DFT results

LuCoSi in Pnma, #62 by DFT (r2SCAN) => volume 16 Å³/atom